Simulation summary

Crystal; Symmetry; Theory; Result
monoclinic KSr2LaTe4; No. 10; r2SCAN+rVV10; "Te 5s-band center vs. VBM (occupied states) -9.82 eV; Te 5p electron count per atom (filled states) 5.1; Te 5p-band center vs. VBM (occupied states) -1.40 eV"
tetragonal PrCdAsO; No. 129; r2SCAN; "Pr–O nearest-neighbor distance 2.39 Å; Cd–As nearest-neighbor distance 2.76 Å"